First-principles data

r2SCAN gives Ge3 Si5 Zr4 (I-4m2) a unit cell volume of 415.7 Å³ and a number of formula units Z of 2.
PBEsol predicts that InAl3SbAs3 (P3m1) has a unit-cell volume of 204.9 Å³ and a number of formula units Z of 1.
BLYP predicts that Ti3N (R-3c) has a cell volume (hexagonal axes, Z = 6) of 343.4 Å³.
PBE predicts that Br1 Fe1 O3 Sr2 (P4/nmm) has a unit cell volume (Z = 2) of 255.8 Å³.
r2SCAN gives Ag3 Bi1 Se4 (I-42m) a volume of the unit cell of 453.0 Å³ and a number of atoms in the cell of 16.
r2SCAN predicts that Al3 Cu1 (P4/mmm) has a unit cell volume of 58.21 Å³, a number of atoms in the cell of 4 and a volume per atom of 14.55 Å³.
PBE+U gives chromite (FeCr2O4) a unit-cell volume (Z = 8) of 611.0 Å³ and a volume per atom of 10.91 Å³.
PBEsol gives L11 CoPt a conventional cell volume (hexagonal axes, Z = 3) of 78.35 Å³.
PET-OMat-S (machine-learned potential) predicts that Ge1 Ru4 Si3 (R3) has a cell volume (hexagonal axes) of 326.6 Å³, a number of formula units Z of 3 and a volume per atom of 13.61 Å³.
r2SCAN gives Au1 In1 Ti6 (Pm-3) a unit cell volume of 137.4 Å³ and a number of atoms in the cell of 8.
r2SCAN gives Ac1 Hg1 I1 O6 (P312) a unit cell volume (9 atoms) of 141.3 Å³.
r²SCAN+rVV10 predicts that C26H42N4 (P-1) has a conventional cell volume of 553.0 Å³, a number of atoms in the cell of 72 and a volume per atom of 7.680 Å³.